XeCl₂ in Ibam
functional: DFT (r2SCAN)
unit cell volume: 511.8 Å³
number of formula units Z: 4

CdS in P63mc
functional: MACE-MPA-0 (machine-learned potential)
unit cell volume: 841.8 Å³
number of atoms in the cell: 32
volume per atom: 26.30 Å³

Mg3ZnO4 in Cm
functional: rigid-ion Morse (force field)
unit cell volume (16 atoms): 191.2 Å³

CaGeTe₂ in Pm
functional: r2SCAN+rVV10
unit cell volume: 122.3 Å³
number of atoms in the cell: 4
volume per atom: 30.57 Å³

YSc₄InN₆ in Cm
functional: PET-OMat-S (machine-learned potential)
unit cell volume (24 atoms): 296.3 Å³

Ni₇RuSi₁₂ in C222
functional: DFT-PBEsol
unit cell volume (40 atoms): 506.0 Å³
volume per atom: 12.65 Å³

Lu2MoO6 in C2/c
functional: DFT (r2SCAN)
unit cell volume (Z = 8): 877.0 Å³

WMoNi6 in P-6m2
functional: DFT-PBEsol
unit cell volume: 92.14 Å³
number of atoms in the cell: 8

Cu2CdGeS3Te in Cm
functional: DFT (r2SCAN)
unit cell volume (16 atoms): 348.4 Å³

K₃AsSe₃ in P2₁3
functional: r2SCAN+rVV10
unit cell volume: 894.3 Å³
number of formula units Z: 4

sulvanite-type Cu3TaSe4 in P-43m
functional: r2SCAN+rVV10
unit cell volume (8 atoms): 176.9 Å³

HfPdCuSi₂ in I4̄m2
functional: hybrid DFT (HSE06)
unit cell volume: 148.6 Å³
number of atoms in the cell: 10

CeNi in Pm-3m
functional: HSEsol+SOC
unit cell volume: 37.14 Å³
number of formula units Z: 1

YAgAuIn in I4̄m2
functional: TM
unit cell volume (8 atoms): 163.5 Å³
volume per atom: 20.44 Å³

ZnRhF₆ in P3̄
functional: SevenNet-0 (machine-learned potential)
unit cell volume (Z = 3): 320.8 Å³

IrRh₂Zn in I4/mmm
functional: SevenNet-0 (machine-learned potential)
remark: doubtful: it relaxed to a cell whose proportions differ from the given one's by over 8%
unit cell volume: 114.0 Å³
number of atoms in the cell: 8
volume per atom: 14.26 Å³